Simulation summary

Crystal; Method; Remark; Valence offset (film less substrate) [eV]; Conduction offset (film less substrate) [eV]
tetragonal GeO2 (100) with a LuNbO4 (010) overlayer; r2SCAN+rVV10 with HSE06 band edges; -; 0.86; 2.31
LiBr (100) with a K2Se3 (010) overlayer; r2SCAN+rVV10 with HSE06 band edges; -; 1.99; -2.66
Fm-3m RbF(100) on Pbam PbZrO3(100); r2SCAN+rVV10 with HSE06 band edges; -; -2.97; 1.23
Fm-3m KCl(110) on Ia-3 Gd2O3(110); r2SCAN+rVV10 with HSE06 band edges; 4f levels left out; -1.53; -0.325
rhombohedral Ga2O3 (01-12) with a Ca2SiO4 (010) overlayer; r2SCAN+rVV10 with HSE06 band edges; -; 0.04; 1.33
SnF4 (001) with a Bi2TeO5 (100) overlayer; r2SCAN+rVV10 with HSE06 band edges; -; 4.94; 2.49
R-3c GaF3(10-14) on Fm-3m CsF(110); r2SCAN+rVV10 with HSE06 band edges; -; -4.63; -4.21
Cu2CdGeTe4 (001) with a MgGeAs2 (001) overlayer; r2SCAN+rVV10 with HSE06 band edges; -; -0.26; 0.73